With r²SCAN, we obtain for orthorhombic CaAg₆P in Cmcm, #63 a unit cell volume of 592.0 Å³ and a number of atoms in the cell of 32.
With GGA-PBE, we obtain for cubic La₂ScAlO₆ in Fm3̄m, #225 a unit cell volume (Z = 4) of 487.4 Å³.
With r²SCAN, we obtain for monoclinic GeNb₅Se₈ in C2/m, #12 a unit cell volume (28 atoms) of 578.8 Å³.
Calculations on cubic AgBr in F4̄3m, #216 with LDA yield a unit cell volume of 219.1 Å³ and a number of atoms in the cell of 8.
Calculations on rutile-type SiO₂ with GGA-PBE yield a unit cell volume of 48.27 Å³ and a number of atoms in the cell of 6.
With GFN1-xTB (tight binding), we obtain for alpha-Ga2O3 in R-3c a unit cell volume (hexagonal axes) of 312.7 Å³ and a number of formula units Z of 6.
Calculations on tetragonal ordered PdGe₀.₅Si₀.₅ in P4mm, #99 with SevenNet-0 (machine-learned potential) yield a unit cell volume (4 atoms) of 61.90 Å³.
With PET-OMat-S (machine-learned potential), we obtain for cubic ScPtCuIn in F4̄3m, #216 a unit cell volume of 277.2 Å³ and a number of formula units Z of 4.
With r²SCAN, we obtain for cubic Ca₆HfO₈ in Fm3̄m, #225 a unit cell volume of 865.2 Å³ and a number of atoms in the cell of 60.
With r²SCAN, we obtain for Ti2Mo2Al in R-3m a unit cell volume (hexagonal axes, Z = 3) of 237.3 Å³.
With r²SCAN, we obtain for monoclinic Na₂ScTiS₄ in P2/m, #10 a unit cell volume (Z = 1) of 155.0 Å³.
Calculations on rhombohedral V₂CrCo₆Ni₃ in R3̄m, #166 with GGA-PBE yield a unit cell volume (hexagonal axes) of 393.5 Å³ and a number of atoms in the cell of 36.
Calculations on Ba3Bi2O8 in R-3m with GGA-PBEsol yield a unit cell volume (hexagonal axes, Z = 3) of 709.2 Å³ and a volume per atom of 18.19 Å³.
With GGA-PBEsol, we obtain for Al6MoO12 in R-3 a unit cell volume (hexagonal axes) of 516.2 Å³, a number of formula units Z of 3 and a volume per atom of 9.057 Å³.
With vdW-DF3-opt2, we obtain for cubic Hf₂LiGa in Fm3̄m, #225 a unit cell volume of 279.1 Å³ and a number of atoms in the cell of 16.
Calculations on hexagonal NaPb₂CoO₆ in P6₃/mcm, #193 with r²SCAN yield a unit cell volume (Z = 2) of 301.8 Å³.